Simulation summary

[r2SCAN with HSE06 band edges] stibiocolumbite (NbSbO₄): p-type limit of EF − EV = 1.12 eV, n-type Fermi-level limit below the conduction band edge = 0.97 eV
[r2SCAN with HSE06 band edges] orthorhombic Cu₂SiSeS₂ (Imm2, No. 44): p-type limit of EF − EV = -0.67 eV, n-type Fermi-level limit below the conduction band edge = 0.38 eV
[r2SCAN with HSE06 band edges] tetragonal Mg₃BN₃ (P4/mmm, No. 123) (remark: only lower bounds): p-type limit of EF − EV = 0.09 eV, n-type Fermi-level limit below the conduction band edge = -0.68 eV
[r2SCAN with HSE06 band edges] BGO (Bi₄Ge₃O₁₂): p-type limit of EF − EV = 1.13 eV, n-type Fermi-level limit below the conduction band edge = 1.19 eV
[r2SCAN with HSE06 band edges] AgZn3InS5 (P1): p-type limit of EF − EV = 0.73 eV, n-type Fermi-level limit below the conduction band edge = 0.62 eV
[r2SCAN with HSE06 band edges] Y2(CN2)3 (R-3c): p-type limit of EF − EV = 2.13 eV, n-type Fermi-level limit below the conduction band edge = 0.61 eV
[r2SCAN+rVV10 with HSE06 band edges] Mg2CdTe3 (Cc): p-type limit of EF − EV = 0.19 eV, n-type Fermi-level limit below the conduction band edge = 0.19 eV
[r2SCAN with HSE06 band edges] orthorhombic Ta₂Ni₃S₈ (Pbam, No. 55) (remark: only lower bounds): p-type limit of EF − EV = -0.53 eV, n-type Fermi-level limit below the conduction band edge = -1.00 eV